Calculated properties

1. B2 ruthenium monoaluminide in #221: HSEsol magnetization M 0.09 μ_B/atom